Computed values

According to PBE, tetragonal MoSiC2 (P-4m2) has a cell volume (Z = 1) of 47.49 Å³ and a volume per atom of 11.87 Å³. According to HISS, monoclinic Al3GaN2AsP (Cm) has a cell volume V of 242.6 Å³ and a number of atoms in the cell of 16. At the r2SCAN+rVV10 level, Na2HgOCl2 (Cmcm) shows a unit cell volume (Z = 4) of 563.0 Å³. At the PET-OMat-S (machine-learned potential) level, orthorhombic Y4PtAl3 (Pmm2) shows a unit-cell volume (8 atoms) of 193.0 Å³. According to PET-OMat-S (machine-learned potential), trigonal W2TiSi2C5 (P3m1) has a unit cell volume of 120.6 Å³ and a number of formula units Z of 1. At the PET-MAD-S 1.6 (machine-learned potential) level, trigonal Hg3Zn3S2Se4 (P3m1) shows a cell volume of 299.7 Å³, a number of atoms in the cell of 12 and a volume per atom of 24.98 Å³. At the r2SCAN+rVV10 level, tetragonal ZnBe3Se4 (I-42m) shows a unit cell volume of 293.9 Å³ and a number of formula units Z of 2. At the r²SCAN level, rhombohedral Ta2VWRe4 (R-3m) shows a unit cell volume (hexagonal axes, 24 atoms) of 369.4 Å³. At the MACE-MPA-0 (machine-learned potential) level, monoclinic Mg7S2Se2Te3 (C2/m) shows a unit cell volume of 630.0 Å³, a number of atoms in the cell of 28 and a volume per atom of 22.50 Å³. According to PBEsol, tetragonal LuPd2Si2 (I4/mmm) has a volume of the conventional unit cell of 162.5 Å³ and a number of formula units Z of 2. At the LDA level, zinc-blende ZnSe shows a cell volume (Z = 4) of 173.1 Å³. According to r2SCAN+rVV10, orthorhombic Li2PtTe (Cmcm) has a unit-cell volume (16 atoms) of 302.7 Å³.